{"compound": "chalcopyrite lithium indium ditelluride", "space_group": "I-42d", "method": "DFT-PBE", "volume of the unit cell (16 atoms) [Å³]": 545.0}
{"compound": "orthorhombic Hf3Nb5N8", "space_group": "Fmm2", "method": "DFT-PBEsol", "unit cell volume [Å³]": 687.6, "number of formula units Z": 4}
{"compound": "tetragonal SrScPd2Al", "space_group": "I-4m2", "method": "LAK", "unit cell volume (Z = 2) [Å³]": 228.1, "volume per atom [Å³]": 22.81}
{"compound": "hexagonal GeMoCS", "space_group": "P-6m2", "method": "MACE-MPA-0 (machine-learned potential)", "conventional cell volume [Å³]": 117.2, "number of formula units Z": 2, "volume per atom [Å³]": 14.65}
{"compound": "γ-cuprous bromide", "method": "SevenNet-0 (machine-learned potential)", "volume of the conventional unit cell (8 atoms) [Å³]": 185.0, "volume per atom [Å³]": 23.12}
{"compound": "Cd2SSe", "space_group": "P3m1", "method": "DFT-PBEsol", "unit cell volume [Å³]": 317.7, "number of atoms in the cell": 12}
{"compound": "monoclinic Bi4Sb2Se3Te6", "space_group": "Cm", "method": "PBE+D3(BJ)", "unit cell volume [Å³]": 934.0, "number of formula units Z": 2}
{"compound": "monoclinic Sb4S3Se3", "space_group": "P2_1/m", "method": "r2SCAN+D3(BJ)", "unit cell volume [Å³]": 521.7, "number of formula units Z": 2}
{"compound": "monoclinic Mg3Pt6CoNi2", "space_group": "C2/m", "method": "DFT-HSE06", "remark": "doubtful", "unit cell volume (Z = 2) [Å³]": 348.4, "volume per atom [Å³]": 14.52}
{"compound": "hexagonal SrGa5", "space_group": "P6/mmm", "method": "PET-OMAD-S (machine-learned potential)", "unit cell volume (6 atoms) [Å³]": 122.3}
{"compound": "CuGaSTe", "space_group": "I212121", "method": "DFT-r2SCAN", "unit-cell volume (Z = 4) [Å³]": 364.0, "volume per atom [Å³]": 22.75}
{"compound": "Zr3AlN", "space_group": "Cmcm", "method": "r2SCAN+D3(BJ)-ATM", "cell volume [Å³]": 346.7, "number of formula units Z": 4, "volume per atom [Å³]": 17.34}
{"compound": "triclinic CaMg2ZnBi2N6", "space_group": "P1", "method": "PET-OMAD-S (machine-learned potential)", "unit cell volume (Z = 1) [Å³]": 180.6}
{"compound": "monoclinic TiTa2VC2", "space_group": "Pm", "method": "DFT-PBE", "volume of the conventional unit cell [Å³]": 77.59, "number of atoms in the cell": 6, "volume per atom [Å³]": 12.93}
{"compound": "defect chalcopyrite cadmium indium telluride", "method": "PBEsol+D3(BJ)", "unit-cell volume [Å³]": 453.4, "number of atoms in the cell": 14}
{"compound": "orthorhombic ordered Hf0.75Ti0.25O2", "space_group": "Cmmm", "method": "DFT-PBEsol", "unit cell volume [Å³]": 245.0, "number of atoms in the cell": 24}
{"compound": "CdZn4S5", "space_group": "R3m", "method": "PET-OMat-S (machine-learned potential)", "cell volume (hexagonal axes) [Å³]": 639.7, "number of formula units Z": 3}
{"compound": "tetragonal Ba2CaBN3", "space_group": "P4/mmm", "method": "DFT-r2SCAN", "unit cell volume [Å³]": 132.9, "number of formula units Z": 1}
{"compound": "R-Nb2O5", "space_group": "C2/m", "method": "DFT-r2SCAN", "unit cell volume [Å³]": 196.3, "number of atoms in the cell": 14, "volume per atom [Å³]": 14.02}
{"compound": "tetragonal Si2BP", "space_group": "I-42d", "method": "r2SCANh", "cell volume [Å³]": 242.1, "number of atoms in the cell": 16}
{"compound": "brownmillerite-type Sr2MnGaO5", "method": "DFT-r2SCAN", "unit cell volume [Å³]": 478.4, "number of atoms in the cell": 36}
{"compound": "orthorhombic TaNb2WP4", "space_group": "Pmm2", "method": "DFT-PBEsol", "cell volume V (Z = 1) [Å³]": 121.2, "volume per atom [Å³]": 15.15}
{"compound": "double perovskite Cs2AgInF6", "method": "PET-MAD-S 1.6+D3(BJ) (machine-learned potential)", "conventional cell volume [Å³]": 734.9, "number of atoms in the cell": 40}
{"compound": "anatase (titania)", "method": "optB88-vdW", "conventional cell volume (Z = 4) [Å³]": 139.3}
{"compound": "InGa4P5", "space_group": "I-4m2", "method": "vdW-DF-cx", "unit cell volume (20 atoms) [Å³]": 424.7}
{"compound": "rhombohedral La2PtAl6Si4", "space_group": "R-3m", "method": "PET-OMat-S (machine-learned potential)", "conventional cell volume (hexagonal axes, 39 atoms) [Å³]": 812.1}
{"compound": "orthorhombic CaPd2Ge", "space_group": "Cmcm", "method": "DFT-r2SCAN", "cell volume V (Z = 4) [Å³]": 299.0}
{"compound": "monoclinic Nb2VO7", "space_group": "C2/c", "method": "r2SCAN+U+rVV10", "volume of the conventional unit cell [Å³]": 446.0, "number of atoms in the cell": 40}
{"compound": "MgNbRh2", "space_group": "Fm-3m", "method": "DFT-r2SCAN", "unit cell volume (16 atoms) [Å³]": 245.0, "volume per atom [Å³]": 15.31}
{"compound": "monoclinic Pd8AgAu", "space_group": "P2/m", "method": "HSE03", "volume of the conventional unit cell (Z = 1) [Å³]": 154.6, "volume per atom [Å³]": 15.46}
{"compound": "monoclinic ScAg2InS4", "space_group": "P2/m", "method": "DFT-PBEsol", "unit cell volume (Z = 1) [Å³]": 183.6}
{"compound": "Ta4Nb5", "space_group": "P-3m1", "method": "DFT-PBEsol", "unit cell volume (Z = 1) [Å³]": 158.2, "volume per atom [Å³]": 17.58}